Rb$_{3}$BAs$_{2}$ (space group C2/c) by r2SCAN and r2SCAN+rVV10 -> ω$_{LO}$,max 1025 cm⁻¹
AgGaTeSe (space group Cc) by r2SCAN and r2SCAN+rVV10 -> ω$_{LO}$,max 255 cm⁻¹
RbSbBrF$_{3}$ (space group P$\bar{1}$) by r2SCAN -> ω$_{LO}$,max 562 cm⁻¹
SrAgScSe3 (space group P21/m) by r2SCAN -> ω$_{LO}$,max 270 cm⁻¹
Cr$_{4}$Se$_{3}$S$_{3}$ (space group R3) by r2SCAN and PBEsol+U -> ω$_{LO}$,max 354 cm⁻¹
Ba$_{2}$Cu$_{2}$ZrS$_{5}$ (space group C2/m) by r2SCAN -> ω$_{LO}$,max 334 cm⁻¹
moganite-type AlPO$_{4}$ by r2SCAN -> ω$_{LO}$,max 1261 cm⁻¹
AgIn$_{5}$Te$_{4}$Se$_{4}$ (space group P$\bar{4}$2m) by r2SCAN and r2SCAN+rVV10 -> ω$_{LO}$,max 214 cm⁻¹
Cd$_{2}$Sn$_{2}$AsP$_{3}$ (space group C2) by r2SCAN and r2SCAN+rVV10 -> ω$_{LO}$,max 353 cm⁻¹
SrBi$_{2}$O$_{4}$ (space group C2/m) by r2SCAN and r2SCAN+rVV10 -> ω$_{LO}$,max 688 cm⁻¹
NaLa(CO$_{3}$)$_{2}$ (space group Pmc2$_{1}$) by r2SCAN -> ω$_{LO}$,max 1560 cm⁻¹
SrCdB2O5 (space group C2/c) by r2SCAN -> ω$_{LO}$,max 1441 cm⁻¹
MgZnCoF$_{6}$ (space group P$\bar{3}$1c) by r2SCAN+U and HSE06 -> ω$_{LO}$,max 547 cm⁻¹
TlGaSe$_{2}$ (space group I4/mcm) by r2SCAN and r2SCAN+rVV10 -> ω$_{LO}$,max 259 cm⁻¹
NiV2O6 (space group C2/m) by r2SCAN+U and HSE06 -> ω$_{LO}$,max 1004 cm⁻¹
BaNdFe$_{2}$O$_{5}$ (space group Pmma) by r2SCAN+U and PBEsol+U -> ω$_{LO}$,max 686 cm⁻¹